{"compound": "monoclinic hafnia", "space_group": "P2₁/c", "system": "C_{O}–Y_{Hf}", "method": "r2SCAN", "metastable transition level above valence band (+4/+3) [eV]": 0.90, "metastable transition level above valence band (+2/+1) [eV]": 2.45, "metastable transition level above valence band (+1/0) [eV]": 2.14, "metastable transition level above valence band (0/-1) [eV]": 2.68, "metastable transition level above valence band (-1/-2) [eV]": 2.42}
{"compound": "HfZrO4", "space_group": "Pc", "system": "Sr on Hf's site next to a vacancy of O, an ordered alloy", "method": "HSE06", "metastable transition level above valence band (+1/0) [eV]": 0.66, "metastable transition level below conduction band (+1/0) [eV]": 4.92, "metastable transition level above valence band (-2/-3) [eV]": 5.44, "metastable transition level below conduction band (-2/-3) [eV]": 0.14, "metastable transition level above valence band (-3/-4) [eV]": 5.30, "metastable transition level below conduction band (-3/-4) [eV]": 0.28}